| compound | space group | method | total magnetic moment per formula unit [μB] |
|---|---|---|---|
| Li2TiGeO5 | Pmn21 | r²SCAN | 0.00 |